First-principles data

Calculations on VNbMoP3 (vanadium niobium molybdenum phosphide) in No. 146 with PET-MAD-S 1.6 (machine-learned potential) yield a unit cell volume (hexagonal axes, 18 atoms) of 261.7 Å³. Calculations on Ba3(CN2)2Te in No. 164 with r2SCAN yield a unit cell volume of 248.7 Å³ and a number of atoms in the cell of 10.